DFT results

BiHLi2Mg in Immm | optB86b-vdW | cell volume (20 atoms) 349.8 Å³
MgO4Ru in Pnc2 | MACE-MPA-0 (machine-learned potential) | cell volume (Z = 2) 133.4 Å³
FeGeScSe5 in Pmn2_1 | r2SCAN+rVV10 | cell volume 389.6 Å³ | number of atoms in the cell 16 | volume per atom 24.35 Å³
HfSe4Sr2 in P2_1/m | PET-OMat-S (machine-learned potential) | cell volume 441.5 Å³ | number of formula units Z 2 | volume per atom 31.54 Å³
BiFe2LaO6 in R32 | SevenNet-l3i5 (machine-learned potential) | cell volume (hexagonal axes) 372.0 Å³ | number of atoms in the cell 30 | volume per atom 12.40 Å³
RbBaSb in P63/mmc | HSE06 | cell volume (Z = 2) 250.8 Å³
Pb4Se4SnTe in R3m | rev-vdW-DF2 | cell volume (hexagonal axes) 897.9 Å³ | number of atoms in the cell 30
Pt2Cu3 in P63/mmc | PBE | cell volume 162.4 Å³ | number of formula units Z 2